Calculated properties

[HSE] FeAu5 (Cmmm): total magnetic moment per atom = 0.62 μB per atom
[r²SCAN+U] Hg3MoSe2F6 (P-1, #2): opposite-spin valence band edge below the VBM = 1.58 eV, spin splitting between the conduction band edges = 0.02 eV
[r²SCAN+rVV10] BaFeB (P4/nmm, #129): E_exf = 48.6 meV/Å², exfoliation energy = 112 meV per atom, rigid-layer exfoliation energy = 63.5 meV/Å², monolayer density of states at the Fermi level = 0.73 per eV per atom, work function of the layer = 2.93 eV
[r²SCAN] Ag3Au7Zn2 (P2/m, #10): intensity reflection coefficient at 450 nm = 58 %, intensity reflection coefficient at 550 nm = 75 %, intensity reflection coefficient at 633 nm = 83 %, intensity reflection coefficient at 650 nm = 84 %
[r²SCAN+U] LiNd3CuHf(SO4)4(TeO3)4 (P1, #1): cell volume per atom = 14.2 A^3/atom
[r²SCAN] CaLaAlO4 (I4mm, #107), temperature: 600 K: frequency below which phonons contribute 50% of κ_L = 92 cm⁻¹, frequency below which phonons contribute 90% of κ_L = 490 cm⁻¹
[r²SCAN] ZrTiMn3Si (P63mc): cell volume per atom = 14.7 A^3/atom
[r²SCAN] RbLiMoO4 (Cc, #9): cell volume per atom = 18.4 A^3/atom
[r²SCAN+U] Sr3Ni2O5 (Immm, #71), temperature: 300 K: single-grain lattice thermal conductivity κ_l (a axis, 100 nm grain) = 4.4 W/(m K), lattice thermal conductivity along the b axis within a single 100 nm grain = 6.8 W/(m K), c-axis κ_ph within one 100 nm crystallite = 3.1 W/(m K)
[r²SCAN] Ta2GaC MAX phase: Fermi velocity v_F (rms) = 0.59 ×10⁶ m/s, ħω_ln = 19 meV, root-mean-square phonon energy ħω_2 weighted by electron–phonon coupling = 33 meV, EPC constant λ × second moment of the phonon energy ⟨ω²⟩ = 480 meV², energy below which phonons contribute 50% of the EPC constant λ = 17 meV, highest phonon energy ħω_max = 84 meV
[r²SCAN+U] SrFe3(PO4)3 (Imma), (010) surface, ending in half a plane of O over half a plane of SrPO2, half a plane of O and FeO2: surface energy γ = 0.65 J/m2
[r²SCAN] CrNiRuAl (F-43m, #216): ⟨V_Bader⟩(Cr) = 10.0 Å3, ⟨V_Bader⟩(Ni) = 14.1 Å3, ⟨V_Bader⟩(Ru) = 20.7 Å3, ⟨V_Bader⟩(Al) = 5.7 Å3